Computed values

Task: estimate the r2SCAN + SOC result for Mn₂Pd₉Ga [No. 123].
Answer: theoretical (BH)_max 82 kJ/m³ and spin magnetization μ₀M 0.64 T